Calculated properties

1. FeNNi2Pt (P4/mmm): HSE (remark: not the ground state; doubtful) cell volume 57.26 Å³, number of atoms in the cell 5
2. AsSb3Se2Te4 (R3m): r2SCAN+D3(BJ) unit-cell volume (hexagonal axes) 890.4 Å³, number of atoms in the cell 30, volume per atom 29.68 Å³
3. Cr3Ge2Nb3 (R32): GGA-PBEsol cell volume (hexagonal axes, 24 atoms) 339.8 Å³, volume per atom 14.16 Å³
4. Si3Sr5 (I4/mcm): GGA-PBE cell volume 1034 Å³, number of formula units Z 4
5. P3Sn (R-3m): optB88-vdW unit-cell volume (hexagonal axes, 24 atoms) 525.7 Å³
6. Ag5Co (Cmmm): PET-OMat-S (machine-learned potential) (remark: not the ground state) unit cell volume (12 atoms) 202.0 Å³
7. HfO8Ti2V (Immm): r²SCAN cell volume 259.1 Å³, number of formula units Z 2
8. Li2Ge2O5 (Ccc2): rigid-ion Morse (force field) volume of the conventional unit cell 476.0 Å³, number of formula units Z 4
9. Mo4S5Se3 (Cm): GFN1-xTB (tight binding) (remark: doubtful: it relaxed to a cell whose proportions differ from the given one's by over 8%) unit cell volume 448.1 Å³, number of atoms in the cell 24, volume per atom 18.67 Å³
10. orthorhombic CKNS: r2SCAN+rVV10 conventional cell volume (Z = 4) 322.9 Å³
11. Co7Mn5Si4 (P-43m): GGA-PBE volume of the conventional unit cell (16 atoms) 178.2 Å³, volume per atom 11.14 Å³
12. AsCa2SiZn2 (P-6m2): HSE cell volume V (6 atoms) 130.7 Å³